DFT results

Compound & Space group & Method & Result \\
\hline
HoTl3In4 & P4/mmm & r²SCAN & cell volume (16 atoms) 428.3 Å³ \\
Ba5P4 & Pnma & GGA-PBEsol & cell volume 1140 Å³; number of atoms in the cell 36; volume per atom 31.65 Å³ \\
Bi1 In2 Sb1 Te6 & #8 & r²SCAN+D3(BJ) & cell volume (20 atoms) 654.6 Å³ \\
ordered MgSe$_{0.4}$Te$_{0.6}$ & #160 & GGA-PBE & cell volume (hexagonal axes, 30 atoms) 939.0 Å³; volume per atom 31.30 Å³ \\
Cr1 Sn2 & #139 & LDA & cell volume 106.0 Å³; number of formula units Z 2 \\
ilmenite LN & - & PET-OMAD-S (machine-learned potential) & cell volume (hexagonal axes) 330.8 Å³; number of atoms in the cell 30 \\
Co3 Ni1 Si8 & #221 & r²SCAN & cell volume (12 atoms) 150.8 Å³ \\
Mn2FeGa & Imm2 & r²SCAN & cell volume 104.1 Å³; number of formula units Z 2 \\
zinc(II) oxide (ZnO) & - & r²SCAN & cell volume 47.54 Å³; number of formula units Z 2; volume per atom 11.88 Å³ \\
Co2 In1 Zn1 & #123 & LDA & cell volume 50.26 Å³; number of atoms in the cell 4; volume per atom 12.56 Å³ \\
ordered Si$_{0.5}$Ge$_{2.5}$P$_4$ & #6 & GGA-PBE & cell volume (14 atoms) 333.7 Å³ \\
Cl3 Cs1 Zn1 & #71 & r²SCAN & cell volume 645.6 Å³; number of formula units Z 4 \\
Be4 Hg1 S5 & #119 & r²SCAN & cell volume (20 atoms) 326.8 Å³; volume per atom 16.34 Å³ \\
Ge1 Mg3 O4 & #8 & rev-vdW-DF2 & cell volume 216.9 Å³; number of atoms in the cell 16 \\
Ga1 Ni3 Sb1 & #187 & r²SCAN+rVV10 & cell volume (Z = 1) 68.55 Å³ \\
Ge9 Si1 & #8 & GGA-PBEsol & cell volume 450.1 Å³; number of formula units Z 2 \\